IrTeI in #156 was studied in r2SCAN+D4, where its unit cell volume equals 84.66 Å³ and its number of atoms in the cell equals 3. Y2Cu2Ag in Cmmm was studied in r²SCAN, where its unit cell volume equals 203.6 Å³, its number of formula units Z equals 2 and its volume per atom equals 20.36 Å³. Li8Ca2As3P in #6 was studied in r²SCAN, where its unit cell volume equals 245.3 Å³ and its number of atoms in the cell equals 14. NbCu2O3 in #13 was studied in r²SCAN, where its unit cell volume equals 573.6 Å³ and its number of atoms in the cell equals 48.